* C16H10AgClN2O4 (Pc): r2SCAN+rVV10 conventional cell volume 689.5 Å³, number of atoms in the cell 68
* LiOH·H2O (Cm): r2SCAN+rVV10 unit cell volume (24 atoms) 177.4 Å³, volume per atom 7.390 Å³
* Cu2GeO4 (I-42m): r²SCAN cell volume V 168.3 Å³, number of atoms in the cell 14, volume per atom 12.02 Å³
* BeMg2Se2Te (P3m1): HSE cell volume 150.3 Å³, number of atoms in the cell 6
* Ga3P2Sb (Cm): r²SCAN volume of the conventional unit cell (Z = 4) 549.9 Å³
* ScGaN2 (R-3m): DFT-LDA conventional cell volume (hexagonal axes) 120.2 Å³, number of formula units Z 3
* malayaite (CaSnSiO5): r²SCAN cell volume V (32 atoms) 392.0 Å³, volume per atom 12.25 Å³
* Pd2Cd5Ag (Cmmm): HSE unit cell volume 295.1 Å³, number of formula units Z 2
* Y2Sc2Ga3N7 (Imm2): PET-OMat-S (machine-learned potential) conventional cell volume 331.4 Å³, number of atoms in the cell 28, volume per atom 11.83 Å³
* GdPt3Cd4 (Immm): r²SCAN unit cell volume (Z = 2) 325.4 Å³, volume per atom 20.34 Å³
* RuO4 (C2/c): PET-OMAD-S+D3(BJ) (machine-learned potential) unit cell volume 296.7 Å³, number of formula units Z 4, volume per atom 14.84 Å³
* PbCuTe2 (P4/nmm): GGA-PBEsol unit cell volume (Z = 2) 221.1 Å³
* Zr3CuAu5Al3 (Imm2): N12 conventional cell volume (24 atoms) 415.6 Å³, volume per atom 17.32 Å³
* Y3PbVO8 (Cmcm): PBE+U volume of the unit cell 756.6 Å³, number of formula units Z 4
* Cu2Hg2SiSe5 (C2): r2SCAN+rVV10 unit cell volume (40 atoms) 940.0 Å³, volume per atom 23.50 Å³
* Li3SbSeS3 (Cm): vdW-DF3-opt2 unit-cell volume 357.4 Å³, number of formula units Z 2, volume per atom 22.34 Å³
* Ag2Cu3InSn2 (Pm): PET-MAD-S 1.6 (machine-learned potential) cell volume 143.1 Å³, number of formula units Z 1
* FrTl2NbSe2S2 (Fmm2): PET-MAD-S 1.6 (machine-learned potential) unit cell volume (Z = 4) 1079 Å³, volume per atom 33.72 Å³
* KCu2F7 (Immm): r²SCAN unit-cell volume 1023 Å³, number of atoms in the cell 80, volume per atom 12.79 Å³
* ScSnSe2I (I-4m2): GGA-PBE cell volume V (10 atoms) 340.6 Å³, volume per atom 34.06 Å³
* Co4Mn11O24 (Cm): r2SCAN+U volume of the conventional unit cell 805.0 Å³, number of formula units Z 2
* tetragonal perovskite SrHfO3: GGA-PBE unit-cell volume (20 atoms) 278.0 Å³
* CsMn6Ge2 (P4/mmm): r²SCAN cell volume (9 atoms) 199.9 Å³
* K2RuNbO6 (R-3): r²SCAN volume of the conventional unit cell (hexagonal axes, Z = 6) 893.4 Å³